We ran r2SCAN+rVV10 on TaMoS4 (Cm) and found that its effective mass of electrons is 1.00 m₀.